{"compound": "β-Ga2O3", "space_group": "C2/m", "system": "Mo on Ga's site", "method": "PBE0", "E(3+/2+) - E_VBM [eV]": 1.73, "E(2+/+) - E_VBM [eV]": 2.44, "E(+/0) - E_VBM [eV]": 3.52}
{"compound": "LiCl·H2O", "space_group": "Cmcm", "system": "O vacancy", "method": "r²SCAN with HSE06 band edges", "remark": "further charges may be stable", "E(2+/0) - E_VBM [eV]": 1.99, "E_CBM - E(2+/0) [eV]": 4.95}
{"compound": "ferroelectric orthorhombic hafnium oxide", "system": "Zr–vacancy complex (ZrHf–VHf)", "method": "r2SCAN", "remark": "the host may rearrange around Zr_Hf–v_Hf(-1); Zr_Hf–v_Hf can rearrange into a lower defect", "E(−/2−) - E_VBM [eV]": 1.05}
{"compound": "zincblende SiGe", "space_group": "F-43m, #216", "system": "vacancy–H complex (V_Ge–H_i), atomically ordered alloy", "method": "r2SCAN", "remark": "v_Ge–H_i(+1) can rearrange into a lower defect; v_Ge–H_i(0) can rearrange into a lower defect; at or just beyond a band edge in HSE06", "E(+/0) - E_VBM [eV]": -0.07}
{"compound": "chalcopyrite magnesium silicon arsenide", "space_group": "I-42d, #122", "system": "native As interstitial (As_i)", "method": "HSE06", "E(2+/+) - E_VBM [eV]": 0.21, "E_CBM - E(2+/+) [eV]": 1.60, "E(+/0) - E_VBM [eV]": 0.88, "E_CBM - E(+/0) [eV]": 0.93, "E(0/−) - E_VBM [eV]": 1.00, "E_CBM - E(0/−) [eV]": 0.81}
{"compound": "SrGa2As2", "space_group": "P2/m", "system": "Se on As's site, site 2n at 0.26 0.5 0.53", "method": "HSE06", "E(+/0) - E_VBM [eV]": 0.83, "E_CBM - E(+/0) [eV]": 0.00}
{"compound": "Ag2MgSiSe3S", "space_group": "Cm", "system": "F on S's site", "method": "HSE06", "E(+/−) - E_VBM [eV]": 1.32, "E_CBM - E(+/−) [eV]": 0.58}
{"compound": "orthorhombic BaTe2O6", "space_group": "Cmcm, #63", "system": "O monovacancy (VO), Wyckoff position 16h (0.24, 0.11, 0.04)", "method": "HSE06", "remark": "further charges may be stable", "E(2+/0) - E_VBM [eV]": 1.49, "E_CBM - E(2+/0) [eV]": 1.84, "E(0/2−) - E_VBM [eV]": 2.05, "E_CBM - E(0/2−) [eV]": 1.28}
{"compound": "orthorhombic Sr3In2P4", "space_group": "Pnnm, #58", "system": "substitutional Dy impurity at the Sr site (DySr), 2a (0, 0, 0)", "method": "HSE06", "remark": "4f levels left out", "E(+/0) - E_VBM [eV]": 1.32, "E_CBM - E(+/0) [eV]": 0.01}
{"compound": "monoclinic La3AgO6", "space_group": "P2/m, #10", "system": "native O interstitial (O_i)", "method": "DD-RSH-CAM", "remark": "further charges may be stable", "E(2+/0) - E_VBM [eV]": 1.61, "E_CBM - E(2+/0) [eV]": 1.82, "E(0/−) - E_VBM [eV]": 2.59, "E_CBM - E(0/−) [eV]": 0.84, "E(−/2−) - E_VBM [eV]": 2.89, "E_CBM - E(−/2−) [eV]": 0.55}
{"compound": "K8At5Br3", "space_group": "R-3m", "system": "interstitial H", "method": "r²SCAN+rVV10 with HSE06 band edges", "E(+/0) - E_VBM [eV]": 1.95, "E_CBM - E(+/0) [eV]": 2.07, "E(0/−) - E_VBM [eV]": 2.25, "E_CBM - E(0/−) [eV]": 1.77}
{"compound": "hexagonal lithium peroxide", "space_group": "P-62m, #189", "system": "substitutional C impurity at the O site (CO), 4h site at (1/3, 2/3, 0.19)", "method": "HSE06", "remark": "further charges may be stable", "E(0/2−) - E_VBM [eV]": 2.43, "E_CBM - E(0/2−) [eV]": 1.80}
{"compound": "α-alumina", "system": "Mg–Ti complex (MgAl–TiAl)", "method": "PBE0", "E(+/0) - E_VBM [eV]": 0.69, "E(0/−) - E_VBM [eV]": 4.92, "E(−/2−) - E_VBM [eV]": 7.19}
{"compound": "CuGaSeS", "space_group": "I212121", "system": "Cu vacancy", "method": "r²SCAN with HSE06 band edges", "E(0/−) - E_VBM [eV]": 0.06, "E_CBM - E(0/−) [eV]": 1.68}
{"compound": "tetragonal ZnSiSb2", "space_group": "I-42d, #122", "system": "Sb antisite on the Si site (SbSi)", "method": "r²SCAN+rVV10 with HSE06 band edges", "remark": "further charges may be stable", "E(+/0) - E_VBM [eV]": 0.76, "E_CBM - E(+/0) [eV]": 0.42}
{"compound": "BaZnSnS4", "space_group": "Fdd2", "system": "Sn vacancy, site 16b at 0.07 0.38 0.29", "method": "r²SCAN+rVV10 with HSE06 band edges", "remark": "further charges may be stable", "E(2+/0) - E_VBM [eV]": 1.09, "E_CBM - E(2+/0) [eV]": 2.32, "E(0/2−) - E_VBM [eV]": 2.34, "E_CBM - E(0/2−) [eV]": 1.07, "E(2−/3−) - E_VBM [eV]": 2.98, "E_CBM - E(2−/3−) [eV]": 0.44}
{"compound": "stannite Cu2BeSnS4", "system": "Cu antisite on the Be site (CuBe)", "method": "r²SCAN with HSE06 band edges", "E(0/−) - E_VBM [eV]": 0.76, "E_CBM - E(0/−) [eV]": 0.39}
{"compound": "monoclinic TiGeO4", "space_group": "P2_1/c, #14", "system": "Ge monovacancy (VGe)", "method": "r²SCAN with HSE06 band edges", "remark": "further charges may be stable", "E(+/4−) - E_VBM [eV]": 0.96, "E_CBM - E(+/4−) [eV]": 2.26}
{"compound": "rock-salt SrO", "space_group": "Fm-3m", "system": "interstitial O", "method": "HSE06", "E(0/2−) - E_VBM [eV]": 3.18, "E_CBM - E(0/2−) [eV]": 1.61}
{"compound": "tetragonal LiGeBO4", "space_group": "I-4, #82", "system": "B monovacancy (VB)", "method": "HSE06", "remark": "further charges may be stable", "E(−/2−) - E_VBM [eV]": 3.52, "E_CBM - E(−/2−) [eV]": 3.27, "E(2−/3−) - E_VBM [eV]": 3.57, "E_CBM - E(2−/3−) [eV]": 3.21}
{"compound": "rhombohedral BaSrO2", "space_group": "R-3m, #166", "system": "substitutional F impurity at the O site (FO)", "method": "HSE06", "E(+/0) - E_VBM [eV]": 4.00, "E_CBM - E(+/0) [eV]": 0.00}
{"compound": "cubic Zn3BeSe4", "space_group": "P-43m, #215", "system": "Zn antisite on the Se site (ZnSe)", "method": "r²SCAN with HSE06 band edges", "E(−/2−) - E_VBM [eV]": 2.80, "E_CBM - E(−/2−) [eV]": 0.19}
{"compound": "monoclinic InAl2As3", "space_group": "Cc, #9", "system": "As monovacancy (VAs), 4a (0.14, 0.09, 0.39)", "method": "r²SCAN+rVV10 with HSE06 band edges", "E(2−/3−) - E_VBM [eV]": 1.95, "E_CBM - E(2−/3−) [eV]": 0.08}
{"compound": "monoclinic CuSi2P3", "space_group": "Cc, #9", "system": "substitutional Mg impurity at the Cu site (MgCu)", "method": "HSE06", "remark": "further charges may be stable", "E(+/0) - E_VBM [eV]": 0.95, "E_CBM - E(+/0) [eV]": 0.03}